Ti₂NbV₂B₆ (titanium niobium vanadium boride) (Cmmm, orthorhombic) by r2SCAN meta-GGA → energy above the hull (EAH) 50 meV atom⁻¹, cohesive energy Ec 6.58 eV/atom, density of states at the Fermi level 0.24 per eV per atom, γ_bare 6.3 mJ/(mol K²), density 5.60 g cm⁻³
Ti5Si2Te2 (Cmce) by r2SCAN meta-GGA → energy above the hull (EAH) 37 meV atom⁻¹, cohesive energy Ec 4.93 eV/atom, density of states at the Fermi level 0.45 per eV per atom, γ_bare 9.45 mJ/(mol K²), density 5.76 g cm⁻³, formation enthalpy with spin-orbit coupling -0.780 eV/atom
BaCa₂Pt₂ intermetallic (I4/mmm, tetragonal) by r2SCAN meta-GGA → energy above the hull (EAH) 63 meV atom⁻¹, cohesive energy Ec 4.33 eV/atom, density of states at the Fermi level 0.54 per eV per atom, γ_bare 6.40 mJ/(mol K²), density 7.24 g cm⁻³, formation enthalpy with spin-orbit coupling -0.770 eV/atom
DyMn₂Si₂ (dysprosium manganese silicide) (I4/mmm, tetragonal) by r2SCAN meta-GGA → energy above the hull (EAH) 0.0 meV atom⁻¹, density of states at the Fermi level 0.38 per eV per atom, γ_bare 4.45 mJ/(mol K²), density 6.94 g cm⁻³, μ_net without 4f moments 0.00 μB per formula unit
Sr₆Rh₂Ag intermetallic (P3̄1m, trigonal) by r2SCAN meta-GGA → energy above the hull (EAH) 54 meV atom⁻¹, cohesive energy Ec 2.89 eV/atom, density of states at the Fermi level 0.60 per eV per atom, γ_bare 12.60 mJ/(mol K²), density 3.98 g cm⁻³
Ti₃Ta₃Pt₂ intermetallic (Pmm2, orthorhombic) by r2SCAN meta-GGA → energy above the hull (EAH) 0.0 meV atom⁻¹, cohesive energy Ec 6.78 eV/atom, density of states at the Fermi level 0.45 per eV per atom, γ_bare 8.48 mJ/(mol K²), density 13.53 g cm⁻³, formation enthalpy with spin-orbit coupling -0.631 eV/atom
MnPd10 (C2/m) by r2SCAN meta-GGA → energy above the hull (EAH) 0.0 meV atom⁻¹, cohesive energy Ec 4.17 eV/atom, density of states at the Fermi level 0.98 per eV per atom, γ_bare 25.4 mJ/(mol K²), density 11.32 g cm⁻³
CaIrGa₃ intermetallic (I4mm, tetragonal) by r2SCAN meta-GGA → energy above the hull (EAH) 88 meV atom⁻¹, cohesive energy Ec 4.10 eV/atom, density of states at the Fermi level 0.46 per eV per atom, γ_bare 5.45 mJ/(mol K²), density 7.63 g cm⁻³, formation enthalpy with spin-orbit coupling -0.549 eV/atom
YTe (P63/mmc) by r2SCAN+rVV10 → energy above the hull (EAH) 19 meV atom⁻¹, cohesive energy Ec 4.98 eV/atom, density of states at the Fermi level 0.63 per eV per atom, γ_bare 2.96 mJ/(mol K²), density 6.13 g cm⁻³, formation enthalpy with spin-orbit coupling -1.550 eV/atom
Re₃Fe₂ intermetallic (P4₁32, cubic) by r2SCAN meta-GGA → energy above the hull (EAH) 100 meV atom⁻¹, cohesive energy Ec 6.29 eV/atom, density of states at the Fermi level 0.81 per eV per atom, γ_bare 9.55 mJ/(mol K²), density 16.84 g cm⁻³, formation enthalpy with spin-orbit coupling 0.109 eV/atom
Ni₅AuZn₆ intermetallic (Cmmm, orthorhombic) by r2SCAN meta-GGA → energy above the hull (EAH) 16 meV atom⁻¹, cohesive energy Ec 3.19 eV/atom, density of states at the Fermi level 0.26 per eV per atom, γ_bare 7.4 mJ/(mol K²), density 9.97 g cm⁻³, formation enthalpy with spin-orbit coupling -0.239 eV/atom
NdAuSb (P63/mmc) by r2SCAN meta-GGA (remark: 4f levels left out) → energy above the hull (EAH) 2 meV atom⁻¹, density of states at the Fermi level 0.05 per eV per atom, γ_bare 0.33 mJ/(mol K²), density 9.89 g cm⁻³, formation enthalpy with spin-orbit coupling -1.048 eV/atom
LuPt2Be (Cmcm) by r2SCAN meta-GGA → energy above the hull (EAH) 0.0 meV atom⁻¹, cohesive energy Ec 5.98 eV/atom, density of states at the Fermi level 0.29 per eV per atom, γ_bare 2.76 mJ/(mol K²), density 14.55 g cm⁻³, formation enthalpy with spin-orbit coupling -1.079 eV/atom
Sr₂Bi intermetallic (I4/mmm, tetragonal) by r2SCAN+rVV10 → energy above the hull (EAH) 25 meV atom⁻¹, cohesive energy Ec 3.09 eV/atom, density of states at the Fermi level 0.29 per eV per atom, γ_bare 2.07 mJ/(mol K²), density 5.49 g cm⁻³, formation enthalpy with spin-orbit coupling -0.926 eV/atom [experiment: density = 5.75 g/cm³ (La2Sb type, X-ray diffraction)]
CuGa₂Se₃S (P1, triclinic) by r2SCAN meta-GGA → energy above the hull (EAH) 63 meV atom⁻¹, cohesive energy Ec 3.43 eV/atom, density of states at the Fermi level 0.76 per eV per atom, γ_bare 12.60 mJ/(mol K²), density 4.97 g cm⁻³
Sc₂IrGa intermetallic (P4/mmm, tetragonal) by r2SCAN meta-GGA → energy above the hull (EAH) 15 meV atom⁻¹, cohesive energy Ec 5.39 eV/atom, density of states at the Fermi level 0.54 per eV per atom, γ_bare 5.08 mJ/(mol K²), density 8.29 g cm⁻³, formation enthalpy with spin-orbit coupling -0.878 eV/atom
Pd8Ge (I4/mmm) by r2SCAN meta-GGA → energy above the hull (EAH) 42 meV atom⁻¹, cohesive energy Ec 4.24 eV/atom, density of states at the Fermi level 1.16 per eV per atom, γ_bare 24.66 mJ/(mol K²), density 11.51 g cm⁻³
U2HfS6 (C2/m) by r2SCAN+rVV10 → energy above the hull (EAH) 102 meV atom⁻¹, cohesive energy Ec 5.83 eV/atom, density of states at the Fermi level 0.55 per eV per atom, γ_bare 11.79 mJ/(mol K²), density 6.09 g cm⁻³, formation enthalpy with spin-orbit coupling -1.705 eV/atom
Ba₂Au₆Sn₃ intermetallic (P6̄2m, hexagonal) by r2SCAN meta-GGA → energy above the hull (EAH) 55 meV atom⁻¹, cohesive energy Ec 3.64 eV/atom, density of states at the Fermi level 0.43 per eV per atom, γ_bare 11.1 mJ/(mol K²), density 10.32 g cm⁻³, formation enthalpy with spin-orbit coupling -0.509 eV/atom
Tl₃Pu₃SnS₈ (thallium plutonium tin sulfide) (R3̄m, rhombohedral) by r2SCAN+rVV10 → energy above the hull (EAH) 47 meV atom⁻¹, cohesive energy Ec 4.37 eV/atom, density of states at the Fermi level 0.45 per eV per atom, γ_bare 15.9 mJ/(mol K²), density 6.83 g cm⁻³, formation enthalpy with spin-orbit coupling -1.244 eV/atom
CaAgGe2 (Pnma) by r2SCAN meta-GGA → energy above the hull (EAH) 34 meV atom⁻¹, cohesive energy Ec 3.56 eV/atom, density of states at the Fermi level 0.25 per eV per atom, γ_bare 2.36 mJ/(mol K²), density 5.70 g cm⁻³
CaLa3Sn2 (Ibam) by r2SCAN meta-GGA → energy above the hull (EAH) 18 meV atom⁻¹, cohesive energy Ec 4.13 eV/atom, density of states at the Fermi level 0.38 per eV per atom, γ_bare 5.40 mJ/(mol K²), density 5.65 g cm⁻³, formation enthalpy with spin-orbit coupling -0.738 eV/atom
Ce₂Ru₂Al intermetallic (Cmce, orthorhombic) by r2SCAN meta-GGA → energy above the hull (EAH) 67 meV atom⁻¹, cohesive energy Ec 5.35 eV/atom, density of states at the Fermi level 1.17 per eV per atom, γ_bare 13.75 mJ/(mol K²), density 8.26 g cm⁻³
Sr₂CuAtO₆ (I4/m, tetragonal) by r2SCAN+U → energy above the hull (EAH) 7 meV atom⁻¹, density of states at the Fermi level 0.03 per eV per atom, γ_bare 0.7 mJ/(mol K²), density 6.71 g cm⁻³, formation enthalpy with spin-orbit coupling -1.631 eV/atom